Simulation summary

When hexagonal diamond Si is calculated with r²SCAN, the a-axis thermal pressure coefficient at 300 K is 0.77 MPa/K, the thermal pressure slope ∂Pth/∂T along b at 300 K is 0.77 MPa/K and the thermal pressure coefficient along the c axis at 300 K is 0.84 MPa/K. We ran r²SCAN on SnZnCa [P63mc] and found that its a-axis thermal pressure coefficient at 300 K is 2.5 MPa/K, its thermal pressure slope ∂Pth/∂T along b at 300 K is 2.5 MPa/K and its thermal pressure coefficient along the c axis at 300 K is 3.1 MPa/K. We ran r²SCAN on Al5Ba4 [P63/mmc] and found that its a-axis thermal pressure coefficient at 300 K is 1.6 MPa/K, its thermal pressure slope ∂Pth/∂T along b at 300 K is 1.6 MPa/K and its thermal pressure coefficient along the c axis at 300 K is 1.3 MPa/K. We ran r²SCAN on α-quartz GeO2 [P3121] and found that its a-axis thermal pressure coefficient at 300 K is 1.1 MPa/K, its thermal pressure slope ∂Pth/∂T along b at 300 K is 1.1 MPa/K and its thermal pressure coefficient along the c axis at 300 K is 0.68 MPa/K. We ran r²SCAN on zeta-Mn2N [Pbcn] and found that its a-axis thermal pressure coefficient at 300 K is 3.9 MPa/K, its thermal pressure slope ∂Pth/∂T along b at 300 K is 3.8 MPa/K and its thermal pressure coefficient along the c axis at 300 K is 5.0 MPa/K. We ran r²SCAN on Ba3SiO5 [I4/mcm] and found that its a-axis thermal pressure coefficient at 300 K is 4.6 MPa/K, its thermal pressure slope ∂Pth/∂T along b at 300 K is 4.6 MPa/K and its thermal pressure coefficient along the c axis at 300 K is 3.7 MPa/K.